r²SCAN gives RbK5O3 (P4/nmm) a volume of 21.7 Å³/atom.